{"formula": "hcp Li", "xc": "DFT (r2SCAN)", "conventional cell volume (2 atoms) [Å³]": 42.24}
{"formula": "MgCdHg3S5", "sg": "R3m, #160", "xc": "DFT-PBEsol", "conventional cell volume (hexagonal axes) [Å³]": 739.2, "number of formula units Z": 3, "volume per atom [Å³]": 24.64}
{"formula": "Na3I2Br", "sg": "Immm, #71", "xc": "r2SCAN+rVV10", "conventional cell volume (12 atoms) [Å³]": 364.8, "volume per atom [Å³]": 30.40}
{"formula": "HGaO2", "sg": "R3m, #160", "xc": "hybrid DFT (HSE06)", "conventional cell volume (hexagonal axes) [Å³]": 106.1, "number of atoms in the cell": 12}
{"formula": "Nb2V5MnSiB4", "sg": "P4cc, #103", "xc": "DFT (r2SCAN)", "conventional cell volume [Å³]": 580.3, "number of atoms in the cell": 52}
{"formula": "PbLu2F8", "sg": "Cm, #8", "xc": "hybrid DFT (HSE06)", "conventional cell volume [Å³]": 296.1, "number of formula units Z": 2}
{"formula": "InGa5P5Sb", "sg": "P3m1, #156", "xc": "DFT (LDA)", "conventional cell volume (12 atoms) [Å³]": 263.8, "volume per atom [Å³]": 21.99}
{"formula": "Os2Si3", "sg": "Pbcn", "xc": "vdW-DF-cx", "conventional cell volume (Z = 8) [Å³]": 561.6}
{"formula": "chalcopyrite MgSiAs2", "xc": "r2SCANh", "conventional cell volume [Å³]": 371.8, "number of atoms in the cell": 16, "volume per atom [Å³]": 23.24}
{"formula": "BiBr3", "sg": "P-31m, #162", "xc": "PBE+D3", "conventional cell volume (Z = 2) [Å³]": 284.7, "volume per atom [Å³]": 35.59}
{"formula": "B2AsN", "sg": "P-4m2, #115", "xc": "SCAN", "conventional cell volume (Z = 1) [Å³]": 38.09, "volume per atom [Å³]": 9.523}
{"formula": "NbSn2S6", "sg": "P-3m1, #164", "xc": "DFT (LDA)", "conventional cell volume (Z = 1) [Å³]": 182.5, "volume per atom [Å³]": 20.27}